According to DFT-PBE, tetragonal niobium arsenide (NbAs) (No. 109) has a cell volume V (Z = 4) of 141.8 Å³. At the SevenNet-0 (machine-learned potential) level, cubic lead diselenide (PbSe2) (No. 205) shows a volume of the unit cell of 388.2 Å³ and a number of atoms in the cell of 12. At the PET-OMat-S (machine-learned potential) level, monoclinic tungsten mononitride (WN) (No. 8) shows a volume of the conventional unit cell (Z = 4) of 89.01 Å³ and a volume per atom of 11.13 Å³. According to HISS, monoclinic Zn3Sn2Se2Te3 (No. 12) (remark: doubtful: it relaxed to a cell whose proportions differ from the given one's by over 8%) has a cell volume V (Z = 2) of 529.0 Å³. At the DFT (LDA) level, cubic W3Ru (No. 223) shows a cell volume V (8 atoms) of 119.9 Å³ and a volume per atom of 14.99 Å³. At the DFT-r2SCAN level, MnIrSi (P-62m) shows a volume of the unit cell (Z = 3) of 126.4 Å³. At the DFT-PBEsol level, Rb2NiCl5 (I4mm) shows a cell volume V (Z = 2) of 451.7 Å³ and a volume per atom of 28.23 Å³. At the DFT-r2SCAN level, trigonal Cs2NiSb2 (No. 152) shows a unit cell volume (15 atoms) of 722.6 Å³. At the DFT-r2SCAN level, monoclinic Y3InTe6 (No. 12) shows a cell volume V (Z = 2) of 698.2 Å³. According to DFT-PBEsol, hexagonal Rh5B4 (No. 194) has a conventional cell volume (Z = 2) of 190.8 Å³ and a volume per atom of 10.60 Å³. According to DFT-r2SCAN, hexagonal NdPt3Ga2 (No. 191) has a unit cell volume of 107.8 Å³ and a number of formula units Z of 1. At the DFT-PBEsol level, monoclinic Rb2BaSn2Te4 (No. 12) shows a cell volume V (Z = 2) of 694.4 Å³ and a volume per atom of 38.58 Å³. At the PET-OMat-S (machine-learned potential) level, In3Ga2P5 (P4/mmm) shows a unit cell volume (10 atoms) of 216.8 Å³. At the DFT-PBEsol level, Ra2Cu4AsP3 (Amm2) shows a unit cell volume of 396.7 Å³ and a number of formula units Z of 2. According to r²SCAN+U, tetragonal K2CuNiF6 (No. 123) has a unit cell volume of 129.0 Å³, a number of atoms in the cell of 10 and a volume per atom of 12.90 Å³. According to PET-OMAD-S (machine-learned potential), La3In2Ga (P-3m1) has a unit cell volume of 167.6 Å³, a number of formula units Z of 1 and a volume per atom of 27.93 Å³. At the DFT-r2SCAN level, triclinic K4MgMo3O12 (No. 2) shows a unit cell volume (40 atoms) of 698.4 Å³. At the r²SCAN+D3(BJ) level, monoclinic Bi2Sb2S2Te3Se (No. 8) shows a cell volume V of 599.6 Å³, a number of atoms in the cell of 20 and a volume per atom of 29.98 Å³. At the r²SCAN+rVV10 level, orthorhombic Zr3WN6 (No. 36) shows a volume of the unit cell (40 atoms) of 496.0 Å³. At the DFT-PBEsol level, tetragonal RhAu2Zn4 (No. 139) shows a cell volume of 220.6 Å³ and a number of atoms in the cell of 14. According to r²SCAN+D3(BJ), trigonal boron monosulfide (BS) (No. 164) has a cell volume of 55.13 Å³ and a number of atoms in the cell of 4. According to r²SCAN+rVV10, Hf2Ta3C3Br (P-3m1) has a unit-cell volume of 265.9 Å³ and a number of atoms in the cell of 18. At the DFT (LDA) level, tetragonal SrZn2GaSi (No. 107) shows a unit cell volume of 182.0 Å³ and a number of atoms in the cell of 10. At the DFT-r2SCAN level, rhombohedral BiCu6O8 (No. 148) shows a unit-cell volume (hexagonal axes) of 502.6 Å³ and a number of atoms in the cell of 45. At the r²SCAN+rVV10 level, monoclinic CuVMoO6 (No. 8) shows a unit cell volume of 202.3 Å³ and a number of formula units Z of 2. According to HISS+SOC, orthorhombic TiPt3Ag2 (No. 65) has a volume of the unit cell of 188.0 Å³, a number of atoms in the cell of 12 and a volume per atom of 15.67 Å³. At the SevenNet-0 (machine-learned potential) level, nordenskiöldine (CaB2SnO6) shows a conventional cell volume (hexagonal axes, Z = 3) of 341.9 Å³. According to r²SCAN+rVV10, Sc10Se19 (P42/n) has a unit cell volume (Z = 2) of 1184 Å³ and a volume per atom of 20.41 Å³. According to DFT-PBE, hexagonal yttrium disilicide has a conventional cell volume (3 atoms) of 57.59 Å³. According to DFT (LDA), trigonal In2Te (No. 164) has a volume of the unit cell (Z = 1) of 84.06 Å³. At the rVV10 level, monoclinic CaThI2Br4 (No. 5) shows a volume of the conventional unit cell (16 atoms) of 611.7 Å³. At the MACE-MPA-0 (machine-learned potential) level, ZnAl (R-3m) shows a conventional cell volume (hexagonal axes, Z = 6) of 191.3 Å³ and a volume per atom of 15.94 Å³.